| crystal | symmetry | theory | result |
|---|---|---|---|
| γ-titanium monoaluminide | P4/mmm, No. 123 | DFT (r2SCAN) | unscreened free-carrier plasma energy ħω_p 4.23 eV; minimum principal-axis bare plasma energy ħω_p,min 3.69 eV; lowest plasmon frequency 17.10 eV; solar-weighted absorptance of an optically thick sample 43 %; luminous transmittance T_lum for a 10 nm thin film 26 %; energy width ΔE of the hyperbolic window 0.00 eV |
| monoclinic Mg-Zn-Ga compound MgZn2Ga8 | C2/m, No. 12 | DFT (r2SCAN) | unscreened free-carrier plasma energy ħω_p 8.71 eV; minimum principal-axis bare plasma energy ħω_p,min 8.26 eV; lowest plasmon frequency 13.61 eV; Q_LSP (−ε′/ε″) at 633 nm 1.9; solar-weighted absorptance of an optically thick sample 11 %; luminous transmittance T_lum for a 10 nm thin film 9 % |
| Ba2CuIn4Ga3 | P-4m2 | DFT (r2SCAN) | unscreened free-carrier plasma energy ħω_p 4.01 eV; minimum principal-axis bare plasma energy ħω_p,min 2.89 eV; lowest plasmon frequency 11.22 eV; Q_LSP (−ε′/ε″) at 633 nm 0.22; solar-weighted absorptance of an optically thick sample 39 %; luminous transmittance T_lum for a 10 nm thin film 20 % |
| YScAu2Si2 | P3m1 | DFT (r2SCAN) | unscreened free-carrier plasma energy ħω_p 1.59 eV; minimum principal-axis bare plasma energy ħω_p,min 1.08 eV; lowest plasmon frequency 15.22 eV; solar-weighted absorptance of an optically thick sample 47 %; luminous transmittance T_lum for a 10 nm thin film 19 %; energy width ΔE of the hyperbolic window 0.00 eV |